Simulation summary

NbSeTe (R3m, no. 160) by vdW-DF3-opt2 => magnetic moment per formula unit 0.00 μB